With r2SCAN+rVV10 shifted to the HSE06 gap, we obtain for CsNaGa2Cl8 (cesium sodium gallium chloride) (space group R-3) a long-wavelength limit of the optical refractive index n∞ of 1.68, an optical dielectric constant of 2.82, a refractive index at 589 nm of 1.70, a long-wavelength birefringence of 0.008, a Δn at 589 nm of 0.008 and a constringence of 46. With r2SCAN+U shifted to the HSE06 gap, we obtain for Li4FeO4 (lithium iron oxide) (space group P-1) a long-wavelength limit of the optical refractive index n∞ of 2.07, an optical dielectric constant of 4.27, a refractive index at 589 nm of 2.53, a long-wavelength birefringence of 0.253, a Δn at 589 nm of 0.763 and an energy at which direct absorption first reaches 1 per micrometre of 1.90 eV. Calculations on Sr2Al2GeO7 (space group P21) with r2SCAN shifted to the HSE06 gap yield a long-wavelength limit of the optical refractive index n∞ of 1.68, an optical dielectric constant of 2.81, a refractive index at 589 nm of 1.69, a long-wavelength birefringence of 0.021, a Δn at 589 nm of 0.022 and a constringence of 57. Calculations on Pb2Bi2S5 (space group P-3m1) with r2SCAN+rVV10 shifted to the HSE06 gap yield a long-wavelength limit of the optical refractive index n∞ of 3.63, an optical dielectric constant of 13.2, a refractive index at 589 nm of 4.40, a long-wavelength birefringence of 0.123, a Δn at 589 nm of 0.141 and an energy at which direct absorption first reaches 1 per micrometre of 1.57 eV. With r2SCAN shifted to the HSE06 gap, we obtain for Ba4SrSn5O15 (barium strontium tin oxide) (space group R-3m) a long-wavelength limit of the optical refractive index n∞ of 1.98, an optical dielectric constant of 3.91, a refractive index at 589 nm of 2.03, a long-wavelength birefringence of 0.000, a Δn at 589 nm of 0.000 and an energy at which direct absorption first reaches 1 per micrometre of 3.18 eV. Calculations on K2NF7 (space group P-1) with r2SCAN shifted to the HSE06 gap yield a long-wavelength limit of the optical refractive index n∞ of 1.40, an optical dielectric constant of 1.96, a refractive index at 589 nm of 1.42, a long-wavelength birefringence of 0.188, a Δn at 589 nm of 0.223 and a constringence of 30. With r2SCAN+U shifted to the HSE06 gap, we obtain for La2NiOsO6 (lanthanum nickel osmium oxide) (space group R-3) a long-wavelength limit of the optical refractive index n∞ of 2.38, an optical dielectric constant of 5.65, a refractive index at 589 nm of 2.20, a long-wavelength birefringence of 0.006, a Δn at 589 nm of 0.023 and an energy at which direct absorption first reaches 1 per micrometre of 1.96 eV. With r2SCAN+rVV10 shifted to the HSE06 gap, we obtain for SmHIBr (space group R3m) a long-wavelength limit of the optical refractive index n∞ of 2.21, an optical dielectric constant of 4.87, a refractive index at 589 nm of 2.29, a long-wavelength birefringence of 0.058, a Δn at 589 nm of 0.075 and a constringence of 19. With r2SCAN+U shifted to the HSE06 gap, we obtain for NiAu2F8 (nickel gold fluoride) (space group P2_1/c) a long-wavelength limit of the optical refractive index n∞ of 1.73, an optical dielectric constant of 2.99, a refractive index at 589 nm of 1.76, a long-wavelength birefringence of 0.254, a Δn at 589 nm of 0.277 and a constringence of 29. Calculations on C8H12Br2O (space group P-1) with r2SCAN+rVV10 shifted to the HSE06 gap yield a long-wavelength limit of the optical refractive index n∞ of 1.72, an optical dielectric constant of 2.94, a refractive index at 589 nm of 1.74, a long-wavelength birefringence of 0.128, a Δn at 589 nm of 0.138 and a constringence of 50. Calculations on KGaThCl6 (potassium gallium thorium chloride) (space group P-31c) with r2SCAN+rVV10 shifted to the HSE06 gap yield a long-wavelength limit of the optical refractive index n∞ of 1.77, an optical dielectric constant of 3.13, a refractive index at 589 nm of 1.81, a long-wavelength birefringence of 0.037, a Δn at 589 nm of 0.039 and a constringence of 27. Calculations on NiFeSe4 (nickel iron selenide) (space group P2_1/c) with r2SCAN shifted to the HSE06 gap yield a long-wavelength limit of the optical refractive index n∞ of 3.73, an optical dielectric constant of 13.9, a refractive index at 589 nm of 4.90, a long-wavelength birefringence of 0.032, a Δn at 589 nm of 0.237 and an energy at which direct absorption first reaches 1 per micrometre of 1.83 eV. With r2SCAN+U shifted to the HSE06 gap, we obtain for Na2LiTiF6 (space group P21/c) a long-wavelength limit of the optical refractive index n∞ of 1.44, an optical dielectric constant of 2.08, a refractive index at 589 nm of 1.45, a long-wavelength birefringence of 0.009, a Δn at 589 nm of 0.009 and a constringence of 75. With r2SCAN+rVV10 shifted to the HSE06 gap, we obtain for Tl2La2PaS6 (thallium lanthanum protactinium sulfide) (space group C2/m) a long-wavelength limit of the optical refractive index n∞ of 2.32, an optical dielectric constant of 5.36, a refractive index at 589 nm of 2.60, a long-wavelength birefringence of 0.102, a Δn at 589 nm of 0.285 and an energy at which direct absorption first reaches 1 per micrometre of 2.15 eV. With r2SCAN shifted to the HSE06 gap, we obtain for ScNaSiS4 (space group P2_1/m) a long-wavelength limit of the optical refractive index n∞ of 2.26, an optical dielectric constant of 5.11, a refractive index at 589 nm of 2.37, a long-wavelength birefringence of 0.114, a Δn at 589 nm of 0.139 and a constringence of 15. With r2SCAN shifted to the HSE06 gap, we obtain for TlAgBaF6 (space group P312) a long-wavelength limit of the optical refractive index n∞ of 1.53, an optical dielectric constant of 2.35, a refractive index at 589 nm of 1.55, a long-wavelength birefringence of 0.020, a Δn at 589 nm of 0.023 and a constringence of 42. Calculations on Cs3K2AgSb2 (space group R-3m) with r2SCAN+rVV10 shifted to the HSE06 gap yield a long-wavelength limit of the optical refractive index n∞ of 2.54, an optical dielectric constant of 6.46, a refractive index at 589 nm of 3.31, a long-wavelength birefringence of 0.309, a Δn at 589 nm of 0.759 and an energy at which direct absorption first reaches 1 per micrometre of 2.12 eV. Calculations on NaTlCrO4 (sodium thallium chromium oxide) (space group P2_1/m) with r2SCAN shifted to the HSE06 gap yield a long-wavelength limit of the optical refractive index n∞ of 2.02, an optical dielectric constant of 4.08, a refractive index at 589 nm of 2.11, a long-wavelength birefringence of 0.068, a Δn at 589 nm of 0.083 and a constringence of 16. With r2SCAN+rVV10 shifted to the HSE06 gap, we obtain for PdSr6P2N (space group P2_1/c) a long-wavelength limit of the optical refractive index n∞ of 3.50, an optical dielectric constant of 12.2, a refractive index at 589 nm of 3.39, a long-wavelength birefringence of 0.269, a Δn at 589 nm of 0.468 and an energy at which direct absorption first reaches 1 per micrometre of 0.50 eV. Calculations on NaAg3Br4 (sodium silver bromide) (space group I-42m) with r2SCAN+rVV10 shifted to the HSE06 gap yield a long-wavelength limit of the optical refractive index n∞ of 1.85, an optical dielectric constant of 3.42, a refractive index at 589 nm of 1.91, a long-wavelength birefringence of 0.005, a Δn at 589 nm of 0.005 and a constringence of 16. With r2SCAN shifted to the HSE06 gap, we obtain for WRb3O3F3 (space group R3) a long-wavelength limit of the optical refractive index n∞ of 1.62, an optical dielectric constant of 2.63, a refractive index at 589 nm of 1.64, a long-wavelength birefringence of 0.099, a Δn at 589 nm of 0.109 and a constringence of 45. Calculations on W2BaTeO9 (space group P2_1) with r2SCAN shifted to the HSE06 gap yield a long-wavelength limit of the optical refractive index n∞ of 2.10, an optical dielectric constant of 4.41, a refractive index at 589 nm of 2.16, a long-wavelength birefringence of 0.077, a Δn at 589 nm of 0.089 and a constringence of 27. With r2SCAN shifted to the HSE06 gap, we obtain for orthorhombic SrPbO3 (space group Pnma) a long-wavelength limit of the optical refractive index n∞ of 2.34, an optical dielectric constant of 5.49, a refractive index at 589 nm of 2.75, a long-wavelength birefringence of 0.005, a Δn at 589 nm of 0.127 and an energy at which direct absorption first reaches 1 per micrometre of 1.85 eV. Calculations on NiAlS2 (nickel aluminum sulfide) (space group I2_12_12_1) with r2SCAN shifted to the HSE06 gap yield a long-wavelength limit of the optical refractive index n∞ of 2.92, an optical dielectric constant of 8.51, a refractive index at 589 nm of 4.94, a long-wavelength birefringence of 0.492, a Δn at 589 nm of 2.656 and an energy at which direct absorption first reaches 1 per micrometre of 2.05 eV. With r2SCAN+rVV10 shifted to the HSE06 gap, we obtain for C15H8ClFO2 (space group P-1) a long-wavelength limit of the optical refractive index n∞ of 1.85, an optical dielectric constant of 3.43, a refractive index at 589 nm of 1.92, a long-wavelength birefringence of 0.336, a Δn at 589 nm of 0.401 and a constringence of 15. Calculations on LaAu2S4O16 (space group C2/m) with r2SCAN shifted to the HSE06 gap yield a long-wavelength limit of the optical refractive index n∞ of 1.80, an optical dielectric constant of 3.25, a refractive index at 589 nm of 1.93, a long-wavelength birefringence of 0.215, a Δn at 589 nm of 0.431 and an energy at which direct absorption first reaches 1 per micrometre of 2.13 eV. With r2SCAN shifted to the HSE06 gap, we obtain for TlTcF6 (thallium technetium fluoride) (space group R-3m) a long-wavelength limit of the optical refractive index n∞ of 1.84, an optical dielectric constant of 3.38, a refractive index at 589 nm of 1.82, a long-wavelength birefringence of 0.150, a Δn at 589 nm of 0.144 and an energy at which direct absorption first reaches 1 per micrometre of 1.91 eV. Calculations on Cs4NdPm3Se8 (cesium neodymium promethium selenide) (space group R-3m) with r2SCAN+rVV10 shifted to the HSE06 gap yield a long-wavelength limit of the optical refractive index n∞ of 2.29, an optical dielectric constant of 5.26, a refractive index at 589 nm of 2.46, a long-wavelength birefringence of 0.090, a Δn at 589 nm of 0.130 and an energy at which direct absorption first reaches 1 per micrometre of 3.09 eV. Calculations on C4H6AuClN2 (space group P-1) with r2SCAN+rVV10 shifted to the HSE06 gap yield a long-wavelength limit of the optical refractive index n∞ of 1.83, an optical dielectric constant of 3.35, a refractive index at 589 nm of 1.87, a long-wavelength birefringence of 0.116, a Δn at 589 nm of 0.130 and a constringence of 28. With r2SCAN+rVV10 shifted to the HSE06 gap, we obtain for CsS3 (cesium sulfide) (space group P-1) a long-wavelength limit of the optical refractive index n∞ of 2.12, an optical dielectric constant of 4.51, a refractive index at 589 nm of 2.28, a long-wavelength birefringence of 0.405, a Δn at 589 nm of 0.551 and an energy at which direct absorption first reaches 1 per micrometre of 2.72 eV. With r2SCAN+U shifted to the HSE06 gap, we obtain for Fe2P2O7 (space group P-1) a long-wavelength limit of the optical refractive index n∞ of 1.72, an optical dielectric constant of 2.98, a refractive index at 589 nm of 1.74, a long-wavelength birefringence of 0.029, a Δn at 589 nm of 0.032 and a constringence of 55. With r2SCAN+U shifted to the HSE06 gap, we obtain for TiF3 (titanium fluoride) (space group C2/c) a long-wavelength limit of the optical refractive index n∞ of 1.56, an optical dielectric constant of 2.44, a refractive index at 589 nm of 1.61, a long-wavelength birefringence of 0.027, a Δn at 589 nm of 0.039 and an energy at which direct absorption first reaches 1 per micrometre of 3.02 eV.